{"compound": "BaPtAs", "space_group": "P-6m2", "method": "HSE", "conventional cell volume (Z = 1) [Å³]": 77.96, "volume per atom [Å³]": 25.99}
{"compound": "Ti4SnPN2", "space_group": "P-6m2", "method": "AM05", "conventional cell volume [Å³]": 103.5, "number of formula units Z": 1, "volume per atom [Å³]": 12.93}
{"compound": "triclinic MnC₆H₂O₄N₂·2H₂O", "space_group": "#2", "method": "r²SCAN", "conventional cell volume (Z = 1) [Å³]": 211.9}
{"compound": "monoclinic LaPtGe₂", "space_group": "#11", "method": "GGA-PBEsol", "conventional cell volume [Å³]": 165.1, "number of formula units Z": 2}
{"compound": "orthorhombic dimolybdenum trioxide", "space_group": "#60", "method": "r²SCAN", "conventional cell volume (Z = 4) [Å³]": 207.2}
{"compound": "tetragonal niobium(IV) chloride", "space_group": "#139", "method": "r2SCAN+rVV10", "conventional cell volume (20 atoms) [Å³]": 540.6, "volume per atom [Å³]": 27.03}
{"compound": "cubic FeNi₂Ge", "space_group": "#225", "method": "DFT-LDA", "conventional cell volume [Å³]": 176.4, "number of atoms in the cell": 16}
{"compound": "tetragonal BaPd₂Zn₂", "space_group": "#139", "method": "r²SCAN", "conventional cell volume [Å³]": 211.9, "number of atoms in the cell": 10}
{"compound": "monoclinic YScO₂(O₂)", "space_group": "#8", "method": "HSE", "conventional cell volume (Z = 2) [Å³]": 139.9, "volume per atom [Å³]": 11.66}
{"compound": "Ba2BiSbO6", "space_group": "R-3", "method": "AM05", "conventional cell volume (hexagonal axes) [Å³]": 481.4, "number of formula units Z": 3}
{"compound": "orthorhombic V₄Ge₂N", "space_group": "#55", "method": "r²SCAN", "conventional cell volume [Å³]": 177.4, "number of atoms in the cell": 14}
{"compound": "monoclinic Sc₄Sb₂PSe", "space_group": "#10", "method": "r²SCAN", "conventional cell volume [Å³]": 178.6, "number of formula units Z": 1}